Calculated properties

Q: What does DFT (r2SCAN) give for rubidium neodymium copper sulfide (RbNd2CuS4) in #63 (600 K)?
A: The intragrain lattice thermal conductivity along a for a grain size of 100 nm is 1.3 W/m-K, the lattice thermal conductivity along the b axis within a single 100 nm grain is 0.71 W/m-K and the κ_L along c in a single 100 nm grain is 0.83 W/m-K.